Computed values

Q: What does HSE06+SOC give for SrCd2As2 (space group P-3m1, #164)?
A: The relaxation-time-normalized electrical conductivity of the undoped crystal parallel to the a axis at 600 K is 0.00080 ×10¹⁸ per Ω m s, the relaxation-time-normalized electrical conductivity of the undoped crystal parallel to the a axis at 900 K is 0.025 ×10¹⁸ per Ω m s, the undoped electrical conductivity over relaxation time along the c axis at 600 K is 0.00040 ×10¹⁸ per Ω m s and the undoped electrical conductivity over relaxation time along the c axis at 900 K is 0.011 ×10¹⁸ per Ω m s.

Task: estimate the HSE06 result for TbIr3B2 (space group P6/mmm, #191).
Answer: relaxation-time-normalized electrical conductivity of the undoped crystal parallel to the a axis at room temperature 270 ×10¹⁸ per Ω m s, relaxation-time-normalized electrical conductivity of the undoped crystal parallel to the a axis at 600 K 270 ×10¹⁸ per Ω m s, relaxation-time-normalized electrical conductivity of the undoped crystal parallel to the a axis at 900 K 260 ×10¹⁸ per Ω m s, undoped electrical conductivity over relaxation time along the c axis at room temperature 570 ×10¹⁸ per Ω m s, undoped electrical conductivity over relaxation time along the c axis at 600 K 590 ×10¹⁸ per Ω m s and undoped electrical conductivity over relaxation time along the c axis at 900 K 610 ×10¹⁸ per Ω m s

Task: estimate the r2SCAN+SOC result for SnGe3S4 (space group Pm, #6) (remark: The undoped crystal's own electrons and holes change the coefficient by 10 μV/K or more up to 10¹⁸ per cm³ at 900 K, and the second set's often at heavier doping and lower temperature too. Those values hang on the gap, and on giving electrons and holes the same relaxation time. r2SCAN usually makes a gap too narrow. HSE06 gives these bands a gap of 1.45 eV).
Answer: relaxation-time-normalized electrical conductivity of the undoped crystal along its most conductive axis at 600 K 9.2e-05 ×10¹⁸ per Ω m s, relaxation-time-normalized electrical conductivity of the undoped crystal along its most conductive axis at 900 K 0.0093 ×10¹⁸ per Ω m s, undoped electrical conductivity normalised by relaxation time τ (second principal axis, 600 K) 6.6e-05 ×10¹⁸ per Ω m s, undoped electrical conductivity normalised by relaxation time τ (second principal axis, 900 K) 0.0067 ×10¹⁸ per Ω m s, smallest eigenvalue of the σ/τ tensor at zero doping and 600 K 5.9e-05 ×10¹⁸ per Ω m s and smallest eigenvalue of the σ/τ tensor at zero doping and 900 K 0.0058 ×10¹⁸ per Ω m s

Task: estimate the HSE06+SOC result for Ge2TeS2 (space group Cc, #9).
Answer: undoped electrical conductivity over relaxation time at 900 K 0.00012 ×10¹⁸ per Ω m s

Task: estimate the HSE06+SOC result for Ag2HgGeS4 (space group Pc, #7).
Answer: undoped electrical conductivity over relaxation time at 900 K 0.00043 ×10¹⁸ per Ω m s

Task: estimate the r2SCAN+SOC result for HfTi2Pt4Sb4 (space group I-42m) (remark: The undoped crystal's own electrons and holes change the coefficient by 10 μV/K or more up to 10¹⁹ per cm³ at 900 K, and the second set's often at heavier doping and lower temperature too. Those values hang on the gap, and on giving electrons and holes the same relaxation time. HSE06 gives these bands a gap of 1.36 eV).
Answer: relaxation-time-normalized electrical conductivity of the undoped crystal parallel to the a axis at 600 K 0.00086 ×10¹⁸ per Ω m s, relaxation-time-normalized electrical conductivity of the undoped crystal parallel to the a axis at 900 K 0.033 ×10¹⁸ per Ω m s, undoped electrical conductivity over relaxation time along the c axis at 600 K 0.0015 ×10¹⁸ per Ω m s and undoped electrical conductivity over relaxation time along the c axis at 900 K 0.053 ×10¹⁸ per Ω m s

Task: estimate the r2SCAN+SOC result for Bi4Te3Se3 (space group Cm) (remark: The undoped crystal's own electrons and holes change the coefficient by 10 μV/K or more up to 10¹⁸ per cm³ at 300 K, up to 10¹⁹ at 600 K and up to 10²⁰ at 900 K, and the second set's often at heavier doping and lower temperature too. Those values, of which some even have their sign reversed, hang on the gap, and on giving electrons and holes the same relaxation time. r2SCAN usually makes a gap too narrow. HSE06 gives these bands a gap of 0.21 eV).
Answer: smallest eigenvalue of the σ/τ tensor at zero doping and 300 K 0.017 ×10¹⁸ per Ω m s, smallest eigenvalue of the σ/τ tensor at zero doping and 600 K 0.30 ×10¹⁸ per Ω m s and smallest eigenvalue of the σ/τ tensor at zero doping and 900 K 0.95 ×10¹⁸ per Ω m s

Task: estimate the HSE06+SOC result for La2N2Se (space group C2/c).
Answer: relaxation-time-normalized electrical conductivity of the undoped crystal along its most conductive axis at 900 K 0.0087 ×10¹⁸ per Ω m s, undoped electrical conductivity normalised by relaxation time τ (second principal axis, 900 K) 0.0051 ×10¹⁸ per Ω m s and smallest eigenvalue of the σ/τ tensor at zero doping and 900 K 0.0020 ×10¹⁸ per Ω m s